Calculations on Ag2Ga3Zn3 (No. 12) with r²SCAN yield a plasma frequency ωp of 6.84 eV, a root-mean-square Fermi velocity of 10.9 ×10⁵ m/s, a figure of merit ρ0λ of 12.2 ×10⁻¹⁶ Ω m², a smallest intraband plasma frequency of 5.41 eV, an ωp,max of 7.95 eV and a resistivity scaling figure of merit ρλ for the best axis of 9.56 ×10⁻¹⁶ Ω m².